DFT results

MgSmBa$_2$N$_3$ [P2$_1$/m] was studied in DFT (r2SCAN), where its volume of the conventional unit cell (Z = 4) equals 614.9 Å³.